Computed values

| Crystal | Symmetry | Functional | Result |
|---|---|---|---|
| GaNi12Mn3 | P4/mmm, #123 | r2SCAN | resistivity times mean free path along worst axis 19.4 ×10⁻¹⁶ Ω m²; spin polarisation of current 45 % |
| Al2Zn3Ti4 | C2/m, #12 | r2SCAN | resistivity times mean free path along worst axis 52.7 ×10⁻¹⁶ Ω m² |
| In2Ir4LaGe4 | I-42m, #121 | r2SCAN | resistivity times mean free path along worst axis 75.1 ×10⁻¹⁶ Ω m² |
| SrCaGa2Sn2 | P63/mmc | r2SCAN | resistivity times mean free path along worst axis 120 ×10⁻¹⁶ Ω m² |
| AlCo2Ge2 | P-3m1, #164 | r2SCAN | resistivity times mean free path along worst axis 22.6 ×10⁻¹⁶ Ω m² |
| FeY2Ge2 | C2/m, #12 | r2SCAN | resistivity times mean free path along worst axis 72.7 ×10⁻¹⁶ Ω m² |
| InNb3Ta2 | P4/mmm, #123 | r2SCAN | resistivity times mean free path along worst axis 18.2 ×10⁻¹⁶ Ω m² |
| In4Sn5 | C2/m | r2SCAN | resistivity times mean free path along worst axis 17.8 ×10⁻¹⁶ Ω m² |